Calculated properties

BiO₃Sr [P2₁/c] by HSE06 + spin-orbit coupling → electrical conductivity per relaxation time σ/τ of the undoped material in its most conductive direction at 600 K 0.00039 ×10¹⁸ per Ω m s, electrical conductivity per relaxation time σ/τ of the undoped material in its most conductive direction at 900 K 0.020 ×10¹⁸ per Ω m s, second-highest principal conductivity over scattering time at 600 K without doping 0.00035 ×10¹⁸ per Ω m s, second-highest principal conductivity over scattering time at 900 K without doping 0.019 ×10¹⁸ per Ω m s, undoped conductivity-to-relaxation-time ratio in the third most conductive principal direction at 600 K 0.00021 ×10¹⁸ per Ω m s, undoped conductivity-to-relaxation-time ratio in the third most conductive principal direction at 900 K 0.012 ×10¹⁸ per Ω m s
AgLaSTe [R-3m] by r2SCAN + spin-orbit coupling → undoped electrical conductivity over relaxation time along the a axis at 900 K 0.00022 ×10¹⁸ per Ω m s, c-axis electrical conductivity per relaxation time σ/τ of the undoped material at 900 K 5.4e-05 ×10¹⁸ per Ω m s
Ga₂HgSe₂ [R-3m] by HSE06 + spin-orbit coupling → undoped electrical conductivity over relaxation time at 900 K 0.00026 ×10¹⁸ per Ω m s
ordered In₀.₅Al₀.₅As [R3m] by HSE06 + spin-orbit coupling → undoped electrical conductivity over relaxation time at 900 K 0.0013 ×10¹⁸ per Ω m s
BaGe₂Rh₂ [I4/mmm] by HSE06 + spin-orbit coupling → undoped electrical conductivity over relaxation time at 300 K 230 ×10¹⁸ per Ω m s, undoped electrical conductivity over relaxation time at 600 K 230 ×10¹⁸ per Ω m s, undoped electrical conductivity over relaxation time at 900 K 230 ×10¹⁸ per Ω m s
MgScRhO4 [Imma] by r2SCAN + spin-orbit coupling → undoped electrical conductivity over relaxation time at 900 K 0.0014 ×10¹⁸ per Ω m s
Ag₂BaS₃SeSi [P1] by r2SCAN + spin-orbit coupling → electrical conductivity per relaxation time σ/τ of the undoped material in its most conductive direction at 600 K 2.2e-05 ×10¹⁸ per Ω m s, electrical conductivity per relaxation time σ/τ of the undoped material in its most conductive direction at 900 K 0.0021 ×10¹⁸ per Ω m s, second-highest principal conductivity over scattering time at 600 K without doping 1.8e-05 ×10¹⁸ per Ω m s, second-highest principal conductivity over scattering time at 900 K without doping 0.0017 ×10¹⁸ per Ω m s, undoped conductivity-to-relaxation-time ratio in the third most conductive principal direction at 600 K 1.1e-05 ×10¹⁸ per Ω m s, undoped conductivity-to-relaxation-time ratio in the third most conductive principal direction at 900 K 0.0011 ×10¹⁸ per Ω m s
Al₆C₃N₂ [R-3m] by HSE06 + spin-orbit coupling → undoped electrical conductivity over relaxation time along the a axis at 300 K 0.0064 ×10¹⁸ per Ω m s, undoped electrical conductivity over relaxation time along the a axis at 600 K 0.61 ×10¹⁸ per Ω m s, undoped electrical conductivity over relaxation time along the a axis at 900 K 3.2 ×10¹⁸ per Ω m s, c-axis electrical conductivity per relaxation time σ/τ of the undoped material at 300 K 1.5e-05 ×10¹⁸ per Ω m s, c-axis electrical conductivity per relaxation time σ/τ of the undoped material at 600 K 0.0013 ×10¹⁸ per Ω m s, c-axis electrical conductivity per relaxation time σ/τ of the undoped material at 900 K 0.0064 ×10¹⁸ per Ω m s
Ba₄O₃ [P-43m] by r2SCAN + spin-orbit coupling (remark: The undoped crystal's own electrons and holes change the coefficient by 10 μV/K or more up to 10¹⁸ per cm³ at 300 K, up to 10¹⁹ at 600 K and up to 10²⁰ at 900 K, and the second set's often at heavier doping and lower temperature too. Those values, of which some even have their sign reversed, hang on the gap, and on giving electrons and holes the same relaxation time. r2SCAN usually makes a gap too narrow. HSE06 gives these bands a gap of 0.46 eV) → undoped electrical conductivity over relaxation time at 300 K 0.013 ×10¹⁸ per Ω m s, undoped electrical conductivity over relaxation time at 600 K 0.76 ×10¹⁸ per Ω m s, undoped electrical conductivity over relaxation time at 900 K 3.6 ×10¹⁸ per Ω m s
AsCd₂P₃Sn₂ [C2] by HSE06 + spin-orbit coupling → electrical conductivity per relaxation time σ/τ of the undoped material in its most conductive direction at 600 K 0.00020 ×10¹⁸ per Ω m s, electrical conductivity per relaxation time σ/τ of the undoped material in its most conductive direction at 900 K 0.0097 ×10¹⁸ per Ω m s, second-highest principal conductivity over scattering time at 600 K without doping 0.00018 ×10¹⁸ per Ω m s, second-highest principal conductivity over scattering time at 900 K without doping 0.0092 ×10¹⁸ per Ω m s, undoped conductivity-to-relaxation-time ratio in the third most conductive principal direction at 600 K 0.00018 ×10¹⁸ per Ω m s, undoped conductivity-to-relaxation-time ratio in the third most conductive principal direction at 900 K 0.0089 ×10¹⁸ per Ω m s
BaCdSb₂ [I4/mmm] by r2SCAN + spin-orbit coupling (remark: The undoped crystal's own electrons and holes change the coefficient by 10 μV/K or more up to 10²⁰ per cm³ at 300 K, up to 10²¹ at 600 K and up to 10²¹ at 900 K, and the second set's often at heavier doping and lower temperature too. Those values, of which some even have their sign reversed, hang on the overlap, and on giving electrons and holes the same relaxation time. r2SCAN can close a real gap) → undoped electrical conductivity over relaxation time along the a axis at 600 K 190 ×10¹⁸ per Ω m s, undoped electrical conductivity over relaxation time along the a axis at 900 K 240 ×10¹⁸ per Ω m s